Computed values

Within r²SCAN+U, RbMnGaF6 [P312] is found to have a number of 4p electrons per rubidium atom in filled states of 6.0, a normalized first moment of the occupied Rb 4p projected density of states about the VBM of -8.81 eV, a number of 3d electrons per manganese atom in filled states of 5.1, a normalized first moment of the occupied Mn 3d projected density of states about the VBM of -1.56 eV, a number of 4s electrons per gallium atom in filled states of 0.4 and a normalized first moment of the occupied Ga 4s projected density of states about the VBM of -7.10 eV.

Within r²SCAN+rVV10, orthorhombic NTe$_2$O$_7$ [Pnma] is found to have a number of 2p electrons per oxygen atom in filled states of 4.7 and a band center ε_2p − E$_F$ of occupied O states of -3.08 eV.

hexagonal hafnium zirconium zinc antimonide (Hf$_3$Zr$_3$ZnSb$_2$) [P$\bar{6}$2m] was studied in r2SCAN meta-GGA, where its number of 5s electrons per antimony atom in filled states equals 1.4, its band center ε_5s − E$_F$ of occupied Sb states equals -10.30 eV, its number of 5p electrons per antimony atom in filled states equals 3.6 and its band center ε_5p − E$_F$ of occupied Sb states equals -3.65 eV.

Within r2SCAN meta-GGA, KEuMnH6 [F-43m] is found to have a number of 3p electrons per potassium atom in filled states of 6.0, a normalized first moment of the occupied K 3p projected density of states about the VBM of -14.18 eV, a number of 5d electrons per europium atom in filled states of 1.3, a normalized first moment of the occupied Eu 5d projected density of states about the VBM of -4.08 eV, a number of 4f electrons per europium atom in filled states of 6.9 and a normalized first moment of the occupied Eu 4f projected density of states about the VBM of -0.11 eV.